[PET-MAD-S 1.6 (machine-learned potential)] B4AsSb3 (space group P-4m2): unit-cell volume (Z = 1) = 135.3 Å³
[r2SCAN+rVV10] Ba2Cu2HfSe5 (space group C2/m): unit-cell volume (20 atoms) = 491.8 Å³
[PBE+U] CaMn2TeCl4 (space group P-3m1): unit-cell volume (Z = 1) = 234.9 Å³
[r2SCAN+rVV10] NbVO5 (space group P21/m): unit-cell volume (14 atoms) = 166.6 Å³, volume per atom = 11.90 Å³
[r2SCAN+rVV10] silver selenite (space group P21/c): unit-cell volume (Z = 4) = 337.4 Å³
[AM05] Zr4CN3 (space group Pm-3m): unit-cell volume = 96.48 Å³, number of formula units Z = 1, volume per atom = 12.06 Å³
[SevenNet-0 (machine-learned potential)] Ca4MgNbO6 (calcium magnesium niobium oxide) (space group C2/m): unit-cell volume (Z = 2) = 305.5 Å³
[CHGNet 0.3.0 (machine-learned potential)] PbTaNO2 (space group P4/mmm): unit-cell volume (Z = 1) = 68.01 Å³
[HSE06+D3] Ba-Mg-Bi compound BaMg2Bi2 (space group R-3m): unit-cell volume (hexagonal axes) = 485.7 Å³, number of formula units Z = 3, volume per atom = 32.38 Å³
[r2SCAN] sodium cobalt pyrophosphate (space group C2/c): unit-cell volume = 546.2 Å³, number of atoms in the cell = 48
[PBEsol] ordered InAs0.5Sb0.5 (space group F-43m): unit-cell volume = 2011 Å³, number of atoms in the cell = 64
[r2SCAN] CsNaO (space group P4/nmm): unit-cell volume (6 atoms) = 128.2 Å³